DFT results

r2SCAN+U run on Sr2NiSbO6 [I4/m] (remark: may be too low, without LO-TO splitting) finished: phonon cut-off frequency ν_max = 737 cm-1
r2SCAN run on V2MoO8 [C2/m, No. 12] (remark: has imaginary modes; may be too low, without LO-TO splitting) finished: phonon cut-off frequency ν_max = 1096 cm-1
r2SCAN run on K3AuSn4 [Pmmn] finished: phonon cut-off frequency ν_max = 182 cm-1, average phonon frequency ⟨ω⟩ = 91 cm-1, first-moment Debye temperature = 174 K, largest phonon band gap = 26 cm-1, ZPE = 16.9 meV/atom, constant-volume specific heat (Cv, 298 K) = 0.248 J/(g K)
r2SCAN run on LiGaSi [F-43m] finished: phonon cut-off frequency ν_max = 401 cm-1, highest longitudinal-optic mode frequency at the Brillouin zone centre = 349 cm-1, average phonon frequency ⟨ω⟩ = 256 cm-1, first-moment Debye temperature = 491 K, largest phonon band gap = 45 cm-1, ZPE = 47.6 meV/atom
r2SCAN run on Ba2IrO4 [I41/acd, No. 142] (remark: may be too low, without LO-TO splitting) finished: phonon cut-off frequency ν_max = 668 cm-1
r2SCAN run on Sr2YCu2AlO7 [Ima2, No. 46] finished: phonon cut-off frequency ν_max = 868 cm-1, highest longitudinal-optic mode frequency at the Brillouin zone centre = 863 cm-1, average phonon frequency ⟨ω⟩ = 319 cm-1, first-moment Debye temperature = 612 K, largest phonon band gap = 27 cm-1, ZPE = 59.3 meV/atom
r2SCAN+U+rVV10 run on CdCl2-type NiI2 [R-3m, No. 166] finished: phonon cut-off frequency ν_max = 189 cm-1, highest longitudinal-optic mode frequency at the Brillouin zone centre = 187 cm-1, average phonon frequency ⟨ω⟩ = 110 cm-1, first-moment Debye temperature = 211 K, largest phonon band gap = 19 cm-1, ZPE = 20.4 meV/atom
r2SCAN+rVV10 run on Ba2SrIn2As4 [C2/m, No. 12] finished: phonon cut-off frequency ν_max = 231 cm-1, highest longitudinal-optic mode frequency at the Brillouin zone centre = 231 cm-1, average phonon frequency ⟨ω⟩ = 115 cm-1, first-moment Debye temperature = 220 K, largest phonon band gap = 8 cm-1, ZPE = 21.4 meV/atom
r2SCAN+rVV10 run on SnO [Pmn21] finished: phonon cut-off frequency ν_max = 629 cm-1, highest longitudinal-optic mode frequency at the Brillouin zone centre = 629 cm-1, average phonon frequency ⟨ω⟩ = 258 cm-1, first-moment Debye temperature = 494 K, largest phonon band gap = 54 cm-1, ZPE = 47.9 meV/atom [experiment: SnO (P4/nmm): Debye temperature 245 K]
r2SCAN+rVV10 run on C6H8MnO4 [C2/c] finished: phonon cut-off frequency ν_max = 3102 cm-1, average phonon frequency ⟨ω⟩ = 1086 cm-1, first-moment Debye temperature = 2083 K, largest phonon band gap = 1394 cm-1, ZPE = 201.9 meV/atom, constant-volume specific heat (Cv, 298 K) = 0.967 J/(g K)
r2SCAN run on L10 PdHg finished: phonon cut-off frequency ν_max = 160 cm-1, average phonon frequency ⟨ω⟩ = 97 cm-1, first-moment Debye temperature = 185 K, largest phonon band gap = 0 cm-1, ZPE = 18.0 meV/atom, constant-volume specific heat (Cv, 298 K) = 0.159 J/(g K)
r2SCAN+U run on AgCoRhF6 [P312, No. 149] finished: phonon cut-off frequency ν_max = 542 cm-1, highest longitudinal-optic mode frequency at the Brillouin zone centre = 536 cm-1, average phonon frequency ⟨ω⟩ = 266 cm-1, first-moment Debye temperature = 510 K, largest phonon band gap = 59 cm-1, ZPE = 49.5 meV/atom
r2SCAN+U run on Ba3Mn2O6 [I4/mmm, No. 139] (remark: may be too low, without LO-TO splitting) finished: phonon cut-off frequency ν_max = 518 cm-1
r2SCAN run on K2SnO2 [P212121, No. 19] finished: phonon cut-off frequency ν_max = 624 cm-1, highest longitudinal-optic mode frequency at the Brillouin zone centre = 624 cm-1, average phonon frequency ⟨ω⟩ = 216 cm-1, first-moment Debye temperature = 415 K, largest phonon band gap = 80 cm-1, ZPE = 40.2 meV/atom
r2SCAN run on CsB3H8 [Cmcm] finished: phonon cut-off frequency ν_max = 2567 cm-1, highest longitudinal-optic mode frequency at the Brillouin zone centre = 2567 cm-1, average phonon frequency ⟨ω⟩ = 1043 cm-1, first-moment Debye temperature = 2001 K, largest phonon band gap = 799 cm-1, ZPE = 194.0 meV/atom
r2SCAN run on LaIrF7 [P21/c, No. 14] finished: phonon cut-off frequency ν_max = 654 cm-1, average phonon frequency ⟨ω⟩ = 268 cm-1, first-moment Debye temperature = 514 K, largest phonon band gap = 87 cm-1, ZPE = 49.8 meV/atom, constant-volume specific heat (Cv, 298 K) = 0.408 J/(g K)
r2SCAN run on Bi2Cu2O2TeSe [P4mm] (remark: may be too low, without LO-TO splitting) finished: phonon cut-off frequency ν_max = 465 cm-1
r2SCAN+rVV10 run on RbAgThSe3 [Cmcm] finished: phonon cut-off frequency ν_max = 204 cm-1, highest longitudinal-optic mode frequency at the Brillouin zone centre = 204 cm-1, average phonon frequency ⟨ω⟩ = 111 cm-1, first-moment Debye temperature = 212 K, largest phonon band gap = 13 cm-1, ZPE = 20.6 meV/atom
r2SCAN run on La3BeScS7 [P63] finished: phonon cut-off frequency ν_max = 521 cm-1, highest longitudinal-optic mode frequency at the Brillouin zone centre = 518 cm-1, average phonon frequency ⟨ω⟩ = 214 cm-1, first-moment Debye temperature = 410 K, largest phonon band gap = 78 cm-1, ZPE = 39.7 meV/atom
r2SCAN+U run on beta-MnO2 [P42/mnm, No. 136] finished: phonon cut-off frequency ν_max = 813 cm-1, average phonon frequency ⟨ω⟩ = 445 cm-1, first-moment Debye temperature = 853 K, largest phonon band gap = 42 cm-1, ZPE = 82.7 meV/atom, constant-volume specific heat (Cv, 298 K) = 0.589 J/(g K)
r2SCAN+U run on VOF [P21, No. 4] finished: phonon cut-off frequency ν_max = 730 cm-1, highest longitudinal-optic mode frequency at the Brillouin zone centre = 729 cm-1, average phonon frequency ⟨ω⟩ = 356 cm-1, first-moment Debye temperature = 683 K, largest phonon band gap = 0 cm-1, ZPE = 66.2 meV/atom
r2SCAN+U run on CrMoF6 [R-3, No. 148] finished: phonon cut-off frequency ν_max = 673 cm-1, highest longitudinal-optic mode frequency at the Brillouin zone centre = 673 cm-1, average phonon frequency ⟨ω⟩ = 313 cm-1, first-moment Debye temperature = 601 K, largest phonon band gap = 53 cm-1, ZPE = 58.2 meV/atom
r2SCAN+rVV10 run on PdSeO3 [C2/m, No. 12] finished: phonon cut-off frequency ν_max = 832 cm-1, highest longitudinal-optic mode frequency at the Brillouin zone centre = 830 cm-1, average phonon frequency ⟨ω⟩ = 361 cm-1, first-moment Debye temperature = 693 K, largest phonon band gap = 70 cm-1, ZPE = 67.2 meV/atom
r2SCAN run on ordered MgSe0.75S0.25 [Pm-3m, No. 221] finished: phonon cut-off frequency ν_max = 349 cm-1, highest longitudinal-optic mode frequency at the Brillouin zone centre = 338 cm-1, average phonon frequency ⟨ω⟩ = 178 cm-1, first-moment Debye temperature = 342 K, largest phonon band gap = 0 cm-1, ZPE = 33.1 meV/atom